Calculated properties

FeRh₂Pt₅ (Fmmm) / r2SCAN meta-GGA / energy above the convex hull: 38 meV/atom / cohesive energy Ec: 5.63 eV/atom / DOS at the Fermi level: 0.99 per eV per atom / bare Sommerfeld coefficient: 18.64 mJ/(mol K²) / density ρ: 17.47 g/cm³ / E_form (SOC): -0.126 eV/atom
Sr3CoScO6 (R-3c) / r2SCAN+U / Cv(50 K): 29 J/(mol K) / Cv(100 K): 89 J/(mol K) / Cv(200 K): 177 J/(mol K) / Cv(298 K): 220 J/(mol K) / Cv(600 K): 258 J/(mol K) / Cv(1000 K): 268 J/(mol K)
Sc₂Pt₃CuSi₄ (P4̄m2) / r2SCAN meta-GGA / energy above the convex hull: 2 meV/atom / cohesive energy Ec: 5.69 eV/atom / DOS at the Fermi level: 0.44 per eV per atom / bare Sommerfeld coefficient: 10.3 mJ/(mol K²) / density ρ: 8.91 g/cm³ / E_form (SOC): -0.917 eV/atom
Al₀.₄₂Mg₀.₂₄Hf₀.₂₂Y₀.₁₂O₁.₄₉ glass / r2SCAN+rVV10 (remark: a learned potential made the glass) / phonon contribution to the entropy at room temperature: 2.01 k_B per atom / phonon zero-point energy: 77.2 meV/atom
YbIrSn (P6̄2m) / r2SCAN meta-GGA / energy above the convex hull: 7 meV/atom / cohesive energy Ec: 4.90 eV/atom / DOS at the Fermi level: 0.93 per eV per atom / bare Sommerfeld coefficient: 6.60 mJ/(mol K²) / density ρ: 12.86 g/cm³ / E_form (SOC): -0.778 eV/atom
VCo₉Al₂ (P4/mmm) / r2SCAN meta-GGA / energy above the convex hull: 120 meV/atom / cohesive energy Ec: 4.65 eV/atom / DOS at the Fermi level: 0.71 per eV per atom / bare Sommerfeld coefficient: 20.0 mJ/(mol K²) / density ρ: 7.75 g/cm³
La2CoC (Immm) / r2SCAN+rVV10 / energy above the convex hull: 17 meV/atom / cohesive energy Ec: 5.46 eV/atom / DOS at the Fermi level: 0.77 per eV per atom / bare Sommerfeld coefficient: 7.28 mJ/(mol K²) / density ρ: 5.96 g/cm³
LaY7O12 (I212121) / r2SCAN meta-GGA / vibrational entropy at 50 K: 20 J/(mol K) / vibrational entropy at 100 K: 90 J/(mol K) / vibrational entropy at 200 K: 262 J/(mol K) / vibrational entropy at 298 K: 410 J/(mol K) / vibrational entropy at 600 K: 722 J/(mol K) / vibrational entropy at 1000 K: 968 J/(mol K)
Ag₃In₃Ga₈ (Immm) / r2SCAN meta-GGA / energy above the convex hull: 68 meV/atom / cohesive energy Ec: 2.71 eV/atom / DOS at the Fermi level: 0.33 per eV per atom / bare Sommerfeld coefficient: 10.9 mJ/(mol K²) / density ρ: 7.44 g/cm³
Sc6GeSe5 (C2/m) / r2SCAN meta-GGA / energy above the convex hull: 0.0 meV/atom / cohesive energy Ec: 5.11 eV/atom / DOS at the Fermi level: 0.51 per eV per atom / bare Sommerfeld coefficient: 14.3 mJ/(mol K²) / density ρ: 4.96 g/cm³
ZrNb₂CrC₄ (R3m) / PBEsol+DMFT / Sommerfeld constant: 33.808 mJ/(mol K²)
Sc₆Ag₅Sn (Immm) / r2SCAN meta-GGA / energy above the convex hull: 31 meV/atom / cohesive energy Ec: 3.83 eV/atom / DOS at the Fermi level: 0.71 per eV per atom / bare Sommerfeld coefficient: 20.0 mJ/(mol K²) / density ρ: 6.30 g/cm³ / E_form (SOC): -0.350 eV/atom
Ta₃AlB₈ (P6/mmm) / GGA-PBEsol / softest optical mode frequency at q = 0 (negative if unstable): 80.75 cm^-1 / average linear thermal expansion coefficient at room temperature: 7.408 ppm/K / mean Gruneisen parameter ⟨γ⟩ (300 K): 1.912 / constant-pressure heat capacity (Cp) at room temperature: 198.6 J/(mol K) / absolute entropy at 298.15 K: 187.8 J/(mol K)
Ni₃Pt₂Al₄ (C2/m) / r2SCAN meta-GGA / energy above the convex hull: 69 meV/atom / cohesive energy Ec: 5.16 eV/atom / DOS at the Fermi level: 0.30 per eV per atom / bare Sommerfeld coefficient: 6.39 mJ/(mol K²) / density ρ: 9.68 g/cm³ / E_form (SOC): -0.739 eV/atom
W₄Rh (R3̄m), using the Nb₄Rh cell parameters / PBEsol+DMFT / Sommerfeld constant: 16.655 mJ/(mol K²)
Th2Zn17-type Sm₂Fe₁₅Al₂ / r2SCAN meta-GGA / energy above the convex hull: 82 meV/atom / DOS at the Fermi level: 0.68 per eV per atom / bare Sommerfeld coefficient: 30.2 mJ/(mol K²) / density ρ: 7.33 g/cm³ / net magnetic moment excluding 4f moments: 36.91 μB per formula unit
Zr₂Ru₅B₄ (Pbam) / r2SCAN meta-GGA / energy above the convex hull: 0.0 meV/atom / cohesive energy Ec: 6.75 eV/atom / DOS at the Fermi level: 0.36 per eV per atom / bare Sommerfeld coefficient: 9.3 mJ/(mol K²) / density ρ: 9.28 g/cm³
Y₄Ge₃ (I4̄3d) / r2SCAN meta-GGA / energy above the convex hull: 0.0 meV/atom / cohesive energy Ec: 5.03 eV/atom / DOS at the Fermi level: 0.05 per eV per atom / bare Sommerfeld coefficient: 0.91 mJ/(mol K²) / density ρ: 5.50 g/cm³
Se₀.₄₅Sb₀.₁₉Ge₀.₁₈Te₀.₁₈ glass / r2SCAN+rVV10 (remark: a learned potential made the glass) / phonon contribution to the entropy at room temperature: 5.29 k_B per atom / phonon zero-point energy: 23.6 meV/atom
WHfNbO6 (P312), on the lattice of WHfTiO6 / PBEsol+DMFT / Sommerfeld constant: 29.097 mJ/(mol K²)
Sc₂CuAu (P4/mmm) / r2SCAN meta-GGA / energy above the convex hull: 13 meV/atom / cohesive energy Ec: 4.41 eV/atom / DOS at the Fermi level: 0.66 per eV per atom / bare Sommerfeld coefficient: 6.20 mJ/(mol K²) / density ρ: 7.96 g/cm³ / E_form (SOC): -0.588 eV/atom
Hf4C2AsS (P-6m2) / r2SCAN meta-GGA / energy above the convex hull: 16 meV/atom / cohesive energy Ec: 7.11 eV/atom / DOS at the Fermi level: 0.31 per eV per atom / bare Sommerfeld coefficient: 5.84 mJ/(mol K²) / density ρ: 11.44 g/cm³ / E_form (SOC): -1.292 eV/atom
Ca₈As₅S (I4̄) / r2SCAN+rVV10 / energy above the convex hull: 28 meV/atom / cohesive energy Ec: 4.09 eV/atom / DOS at the Fermi level: 0.47 per eV per atom / bare Sommerfeld coefficient: 15.4 mJ/(mol K²) / density ρ: 3.50 g/cm³
La₃Pd₈Ag (R3m) / r2SCAN meta-GGA / energy above the convex hull: 21 meV/atom / cohesive energy Ec: 4.70 eV/atom / DOS at the Fermi level: 0.33 per eV per atom / bare Sommerfeld coefficient: 9.4 mJ/(mol K²) / density ρ: 9.87 g/cm³